tetragonal Ag4 Hf1 Y1 [P4/mmm] | r2SCAN meta-GGA (remark: metallic, and in good metals electrons carry most of the heat) | bulk modulus divided by modulus of rigidity: 2.84 | longitudinal sound velocity: 3.95 km/s | shear sound velocity: 1.93 km/s | average elastic wave velocity vm: 2.17 km/s | Debye temperature: 239 K | lower limit of lattice thermal conductivity: 0.60 W m-1 K-1
cubic Pt1 Sn1 Zr6 [Pm-3] | r2SCAN meta-GGA (remark: metallic, and in good metals electrons carry most of the heat) | bulk modulus divided by modulus of rigidity: 2.41 | longitudinal sound velocity: 4.65 km/s | shear sound velocity: 2.40 km/s | average elastic wave velocity vm: 2.69 km/s | Debye temperature: 290 K | lower limit of lattice thermal conductivity: 0.69 W m-1 K-1
rhombohedral B6 Ba1 Ni12 [R-3m] | r2SCAN meta-GGA (remark: metallic, and in good metals electrons carry most of the heat) | bulk modulus divided by modulus of rigidity: 1.76 | longitudinal sound velocity: 6.32 km/s | shear sound velocity: 3.59 km/s | average elastic wave velocity vm: 3.99 km/s | Debye temperature: 544 K | lower limit of lattice thermal conductivity: 1.6 W m-1 K-1
La5AuTe4 [I4/m] | r²SCAN+rVV10 (remark: metallic, and in good metals electrons carry most of the heat) | bulk modulus divided by modulus of rigidity: 2.13 | longitudinal sound velocity: 3.71 km/s | shear sound velocity: 2.00 km/s | average elastic wave velocity vm: 2.23 km/s | Debye temperature: 207 K | lower limit of lattice thermal conductivity: 0.42 W m-1 K-1
monoclinic Ag1 Ca2 S4 Y1 [P2/m] | r2SCAN meta-GGA | bulk modulus divided by modulus of rigidity: 1.97 | longitudinal sound velocity: 5.48 km/s | shear sound velocity: 3.02 km/s | average elastic wave velocity vm: 3.36 km/s | Debye temperature: 356 K | lower limit of lattice thermal conductivity: 0.81 W m-1 K-1
Zr3GeCN [P-3m1] | r2SCAN meta-GGA (remark: metallic, and in good metals electrons carry most of the heat) | bulk modulus divided by modulus of rigidity: 1.77 | longitudinal sound velocity: 6.79 km/s | shear sound velocity: 3.85 km/s | average elastic wave velocity vm: 4.28 km/s | Debye temperature: 517 K | lower limit of lattice thermal conductivity: 1.3 W m-1 K-1
tetragonal Au4 Cu4 Sn1 [I4/m] | r2SCAN meta-GGA (remark: metallic, and in good metals electrons carry most of the heat) | bulk modulus divided by modulus of rigidity: 7.50 | longitudinal sound velocity: 3.25 km/s | shear sound velocity: 1.09 km/s | average elastic wave velocity vm: 1.24 km/s | Debye temperature: 148 K | lower limit of lattice thermal conductivity: 0.48 W m-1 K-1
tetragonal Ge1 Pt9 Y2 [P4/mmm] | r2SCAN meta-GGA (remark: metallic, and in good metals electrons carry most of the heat) | bulk modulus divided by modulus of rigidity: 3.22 | longitudinal sound velocity: 4.08 km/s | shear sound velocity: 1.91 km/s | average elastic wave velocity vm: 2.15 km/s | Debye temperature: 252 K | lower limit of lattice thermal conductivity: 0.68 W m-1 K-1
tetragonal Ba1 Si1 Sr1 [P4/nmm] | r2SCAN meta-GGA | bulk modulus divided by modulus of rigidity: 2.02 | longitudinal sound velocity: 3.43 km/s | shear sound velocity: 1.87 km/s | average elastic wave velocity vm: 2.09 km/s | Debye temperature: 186 K | lower limit of lattice thermal conductivity: 0.36 W m-1 K-1
CaLaMg2Ag4 [R-3m] | r2SCAN meta-GGA (remark: metallic, and in good metals electrons carry most of the heat) | bulk modulus divided by modulus of rigidity: 7.40 | longitudinal sound velocity: 3.27 km/s | shear sound velocity: 1.11 km/s | average elastic wave velocity vm: 1.26 km/s | Debye temperature: 132 K | lower limit of lattice thermal conductivity: 0.38 W m-1 K-1
tetragonal Fe4 Ge6 Zr1 [I-42m] | r2SCAN meta-GGA (remark: metallic, and in good metals electrons carry most of the heat) | bulk modulus divided by modulus of rigidity: 1.36 | longitudinal sound velocity: 5.60 km/s | shear sound velocity: 3.41 km/s | average elastic wave velocity vm: 3.76 km/s | Debye temperature: 457 K | lower limit of lattice thermal conductivity: 1.1 W m-1 K-1
triclinic Ge1 Mn1 O1 [P1] | r2SCAN meta-GGA (remark: metallic, and in good metals electrons carry most of the heat) | bulk modulus divided by modulus of rigidity: 2.08 | longitudinal sound velocity: 4.45 km/s | shear sound velocity: 2.41 km/s | average elastic wave velocity vm: 2.68 km/s | Debye temperature: 326 K | lower limit of lattice thermal conductivity: 0.85 W m-1 K-1
tetragonal Ba2 Cu2 La1 O8 Ta1 [P4/mmm] | r2SCAN meta-GGA | bulk modulus divided by modulus of rigidity: 1.76 | longitudinal sound velocity: 5.75 km/s | shear sound velocity: 3.27 km/s | average elastic wave velocity vm: 3.63 km/s | Debye temperature: 453 K | lower limit of lattice thermal conductivity: 1.2 W m-1 K-1
rhombohedral Cu1 F3 [R-3c] | r2SCAN meta-GGA | bulk modulus divided by modulus of rigidity: 1.06 | longitudinal sound velocity: 4.99 km/s | shear sound velocity: 3.23 km/s | average elastic wave velocity vm: 3.54 km/s | Debye temperature: 473 K | lower limit of lattice thermal conductivity: 1.3 W m-1 K-1
Ba2Zn3InGa4 [P-4m2] | r2SCAN meta-GGA (remark: metallic, and in good metals electrons carry most of the heat) | bulk modulus divided by modulus of rigidity: 1.51 | longitudinal sound velocity: 3.94 km/s | shear sound velocity: 2.34 km/s | average elastic wave velocity vm: 2.59 km/s | Debye temperature: 272 K | lower limit of lattice thermal conductivity: 0.60 W m-1 K-1
Pd2Cu9Au [P4/mmm] | r2SCAN meta-GGA (remark: metallic, and in good metals electrons carry most of the heat) | bulk modulus divided by modulus of rigidity: 2.96 | longitudinal sound velocity: 4.74 km/s | shear sound velocity: 2.29 km/s | average elastic wave velocity vm: 2.57 km/s | Debye temperature: 329 K | lower limit of lattice thermal conductivity: 0.96 W m-1 K-1
monoclinic Ca2 La1 Sr1 Te4 [P2/m] | r²SCAN+rVV10 (remark: metallic, and in good metals electrons carry most of the heat) | bulk modulus divided by modulus of rigidity: 1.69 | longitudinal sound velocity: 3.96 km/s | shear sound velocity: 2.28 km/s | average elastic wave velocity vm: 2.53 km/s | Debye temperature: 234 K | lower limit of lattice thermal conductivity: 0.46 W m-1 K-1
tetragonal Au1 La2 Pd3 Zn4 [P-4m2] | r2SCAN meta-GGA (remark: metallic, and in good metals electrons carry most of the heat) | bulk modulus divided by modulus of rigidity: 8.07 | longitudinal sound velocity: 3.54 km/s | shear sound velocity: 1.15 km/s | average elastic wave velocity vm: 1.31 km/s | Debye temperature: 145 K | lower limit of lattice thermal conductivity: 0.45 W m-1 K-1
Ta2Nb3W2 [C2/m] | r2SCAN meta-GGA (remark: metallic, and in good metals electrons carry most of the heat) | bulk modulus divided by modulus of rigidity: 3.86 | longitudinal sound velocity: 4.59 km/s | shear sound velocity: 2.01 km/s | average elastic wave velocity vm: 2.27 km/s | Debye temperature: 261 K | lower limit of lattice thermal conductivity: 0.72 W m-1 K-1
Yb2SnGe2 [P4/mbm] | r2SCAN meta-GGA (remark: metallic, and in good metals electrons carry most of the heat) | bulk modulus divided by modulus of rigidity: 1.82 | longitudinal sound velocity: 3.42 km/s | shear sound velocity: 1.92 km/s | average elastic wave velocity vm: 2.14 km/s | Debye temperature: 224 K | lower limit of lattice thermal conductivity: 0.50 W m-1 K-1
Lu4Zr3O12 [P-1] | r2SCAN meta-GGA | bulk modulus divided by modulus of rigidity: 2.16 | longitudinal sound velocity: 5.97 km/s | shear sound velocity: 3.20 km/s | average elastic wave velocity vm: 3.57 km/s | Debye temperature: 455 K | lower limit of lattice thermal conductivity: 1.3 W m-1 K-1
cubic ordered Ba0.25Sr0.75F2 [Pm-3m] | r2SCAN meta-GGA | bulk modulus divided by modulus of rigidity: 2.18 | longitudinal sound velocity: 5.03 km/s | shear sound velocity: 2.69 km/s | average elastic wave velocity vm: 3.00 km/s | Debye temperature: 347 K | lower limit of lattice thermal conductivity: 0.87 W m-1 K-1
trigonal Ba1 Cu2 La1 Si2 [P-3m1] | r2SCAN meta-GGA (remark: metallic, and in good metals electrons carry most of the heat) | bulk modulus divided by modulus of rigidity: 1.88 | longitudinal sound velocity: 4.58 km/s | shear sound velocity: 2.55 km/s | average elastic wave velocity vm: 2.84 km/s | Debye temperature: 296 K | lower limit of lattice thermal conductivity: 0.66 W m-1 K-1
tetragonal Cu6 Sb2 Sr1 [P4/mmm] | r2SCAN meta-GGA (remark: metallic, and in good metals electrons carry most of the heat) | bulk modulus divided by modulus of rigidity: 3.26 | longitudinal sound velocity: 3.64 km/s | shear sound velocity: 1.70 km/s | average elastic wave velocity vm: 1.92 km/s | Debye temperature: 217 K | lower limit of lattice thermal conductivity: 0.57 W m-1 K-1
monoclinic Er1 Li1 O12 P4 [C2/c] | r2SCAN meta-GGA | bulk modulus divided by modulus of rigidity: 1.58 | longitudinal sound velocity: 5.52 km/s | shear sound velocity: 3.23 km/s | average elastic wave velocity vm: 3.58 km/s | Debye temperature: 465 K | lower limit of lattice thermal conductivity: 1.3 W m-1 K-1
Na3CoO3 [P-1] | r²SCAN+U | bulk modulus divided by modulus of rigidity: 1.97 | longitudinal sound velocity: 5.55 km/s | shear sound velocity: 3.05 km/s | average elastic wave velocity vm: 3.40 km/s | Debye temperature: 425 K | lower limit of lattice thermal conductivity: 1.1 W m-1 K-1
CaRu2GaP [I4mm] | r2SCAN meta-GGA (remark: metallic, and in good metals electrons carry most of the heat) | bulk modulus divided by modulus of rigidity: 1.92 | longitudinal sound velocity: 5.38 km/s | shear sound velocity: 2.98 km/s | average elastic wave velocity vm: 3.32 km/s | Debye temperature: 384 K | lower limit of lattice thermal conductivity: 0.95 W m-1 K-1
PtBr2 [R-3m] | r²SCAN+rVV10 | bulk modulus divided by modulus of rigidity: 2.65 | longitudinal sound velocity: 1.84 km/s | shear sound velocity: 0.92 km/s | average elastic wave velocity vm: 1.03 km/s | Debye temperature: 103 K | lower limit of lattice thermal conductivity: 0.23 W m-1 K-1
triclinic O9 P2 Ti2 [P-1] | r2SCAN meta-GGA | bulk modulus divided by modulus of rigidity: 1.41 | longitudinal sound velocity: 4.61 km/s | shear sound velocity: 2.78 km/s | average elastic wave velocity vm: 3.08 km/s | Debye temperature: 369 K | lower limit of lattice thermal conductivity: 0.92 W m-1 K-1
rhombohedral La4 Sc3 Se8 Y1 [R-3m] | r2SCAN meta-GGA (remark: metallic, and in good metals electrons carry most of the heat) | bulk modulus divided by modulus of rigidity: 2.15 | longitudinal sound velocity: 4.62 km/s | shear sound velocity: 2.47 km/s | average elastic wave velocity vm: 2.76 km/s | Debye temperature: 282 K | lower limit of lattice thermal conductivity: 0.63 W m-1 K-1
tetragonal Al1 Ca2 Rh4 Si3 [P-4m2] | r2SCAN meta-GGA (remark: metallic, and in good metals electrons carry most of the heat) | bulk modulus divided by modulus of rigidity: 2.78 | longitudinal sound velocity: 5.85 km/s | shear sound velocity: 2.88 km/s | average elastic wave velocity vm: 3.24 km/s | Debye temperature: 376 K | lower limit of lattice thermal conductivity: 0.98 W m-1 K-1
Sc4Bi2AsP [P2/m] | r2SCAN meta-GGA (remark: metallic, and in good metals electrons carry most of the heat) | bulk modulus divided by modulus of rigidity: 1.78 | longitudinal sound velocity: 4.67 km/s | shear sound velocity: 2.64 km/s | average elastic wave velocity vm: 2.94 km/s | Debye temperature: 307 K | lower limit of lattice thermal conductivity: 0.68 W m-1 K-1